Calculated properties

SrPd2Si (Cmcm) by DFT (r2SCAN) => first-neighbor distance r(Pd–Si) 2.36 angstrom, first-neighbor distance r(Sr–Pd) 3.17 angstrom
K2PtTe2 (Immm) by hybrid DFT (HSE06) => calculated energy band gap 1.52 eV
ScNi2Al (Fm-3m) by DFT (r2SCAN) => incompressibility 145 GPa
YF3(010) [Pnma] with a LaSe(100) [Fm-3m] overlayer by r²SCAN+rVV10 with HSE06 band edges (remark: this method failed a lab check: a barrier's change between two metals on one substrate) => Ec − EF at the interface 1.86 eV, EF − Ev at the interface 8.45 eV
KLiPtBr6 (P312) by r²SCAN+rVV10 => electron DOS mass mde 6.8 m0, 300 K effective density of conduction-band states NC 4.5e+20 cm⁻³, gap to the next-higher conduction band 0.09 eV, effective mass of holes 3.5 m0, mdh* 5.8 m0, valence-band effective DOS at room temperature 3.5e+20 cm⁻³
SrCaTi2O6 (Cmcm) by DFT (r2SCAN) => principal component of the electric field gradient at the strontium site 1.63 ×10²¹ V/m², quadrupole asymmetry parameter for strontium 0.40, magnitude of the Sr quadrupole coupling constant 12.0 MHz, highest ν_NQR(Sr) 1.98 MHz, principal component of the electric field gradient at the calcium site -3.10 ×10²¹ V/m², quadrupole asymmetry parameter for calcium 0.56
Au, substitutional Ag (AgAu), 12.5% Ag by HSEsol => DOS near EF (about ±0.4 eV) 0.254 states/eV per atom
LiMn2F6 (C2) by r²SCAN+U => average Bader volume of Li 3.5 Å^3, average Bader volume of Mn 8.9 Å^3, average Bader volume of F 14.5 Å^3
PtFeO2 (11-20) (R-3m), 8.3 Å film by WC => total magnetic moment per atom 0.92 μ_B/atom
Ti2Au2In (P4/mbm) by DFT (r2SCAN) (remark: metallic, and in good metals electrons carry most of the heat) => Pugh's ductility index (B/G) 2.46, longitudinal speed of sound 4.27 km/s, shear-wave speed cs 2.19 km/s, Debye sound velocity vD 2.45 km/s, TD 277 K, minimum lattice thermal conductivity 0.69 W/m·K
Cmcm Sr3Sn2O7(100) on Pbca PdSe2(001) by r²SCAN+rVV10 => work of separation W_sep 0.48 J m⁻², shortest interatomic distance across the interface 2.57 angstrom, interface dipole Δ -1.21 eV
Tb3ONSe2 (C2/m), N vacancy by DD-RSH-CAM (remark: further charges may be stable; 4f levels left out) => (3+/2+) triple donor level above the valence band 1.39 eV, (3+/2+) triple donor level below the conduction band 1.89 eV, (2+/+) double donor level above the valence band 2.03 eV, (2+/+) double donor level below the conduction band 1.26 eV
ZrTaNb14 (Cmmm) by DFT (r2SCAN) => plasma frequency 6.23 eV, Fermi velocity vF (rms) 4.38 ×10⁵ m/s, ρλ 6.11 ×10⁻¹⁶ Ω m², ħω_p,min 5.57 eV, plasma frequency along the direction where it is highest 7.22 eV, resistivity scaling figure of merit ρλ for the best axis 4.51 ×10⁻¹⁶ Ω m²
Nb5Te4 (I4/m), dilute Cu impurity by DFT (r2SCAN) (remark: it replaces Nb; with a chemical potential of 0.0 eV for the replaced atom) => solution energy E_sol (elemental solute reference) 0.41 eV
K2NaH2F (Cmcm) by DFT-PBEsol => average electronic part of the relative permittivity 2.643, directionally averaged long-wavelength refractive index 1.626
Ag2HgSiTe3Se (110) (Cm), outermost layer a half-occupied layer of Te, subsurface Hg and, on the other side, outermost layer a half-occupied layer of Te, subsurface Ag and Se by r²SCAN+rVV10 => average surface formation energy 0.44 J m⁻², average isotropic surface stress (positive = tensile) 0.4 N/m
Sc2BC2 (I4/mmm) by DFT (r2SCAN) => electronic density of states at the Fermi level N(EF) 0.35 per eV per atom
La5Sn2NTe (P4/mmm), 119Sn Mössbauer parameters by r²SCAN+rVV10 => δIS (Sn, rel. to CaSnO3 or SnO2) 1.84 mm/s, quadrupole splitting ΔEQ of Sn 0.01 mm/s, principal component of the electric field gradient at the tin site -0.14 ×10²¹ V/m², quadrupole asymmetry parameter for tin 0.00
YZr2P3 (Immm) by DFT (r2SCAN) => Fermi-level DOS projected onto Y 4d orbitals (per eV per Y atom) 0.28, Fermi-level DOS projected onto Zr 4d orbitals (per eV per Zr atom) 0.66, Fermi-level DOS projected onto P 3p orbitals (per eV per P atom) 0.11
SrLaMgRuO6 (Pc) by DFT (r2SCAN) => Sr RMS displacement per axis at 298 K 0.080 angstrom, La RMS displacement per axis at 298 K 0.077 angstrom, Mg RMS displacement per axis at 298 K 0.068 angstrom, Ru RMS displacement per axis at 298 K 0.054 angstrom, O RMS displacement per axis at 298 K 0.085 angstrom
amorphous Si0.82B0.18O1.141N0.513 by r²SCAN+rVV10 (remark: a learned potential made the glass) => average Born dynamical charge of boron 2.01 e, average Born dynamical charge of nitrogen -1.99 e, average Born dynamical charge of oxygen -1.72 e, average Born dynamical charge of silicon 3.21 e
RbNdTe2 (R-3m) by r²SCAN + spin-orbit coupling => Seebeck tensor component Saa at 900 K without doping -49 μV K⁻¹, undoped thermopower at 900 K with ∇T along c -537 μV K⁻¹
Ni2Pt2Cu (Immm) by DFT (r2SCAN) => mean atoms-in-molecules (AIM) charge on Ni 0.27 e, mean atoms-in-molecules (AIM) charge on Pt -0.35 e, mean atoms-in-molecules (AIM) charge on Cu 0.16 e
CaBi2TeSe3 (P2/m) by DFT (r2SCAN) => calculated minimum vertical gap between the valence and conduction bands 1.20 eV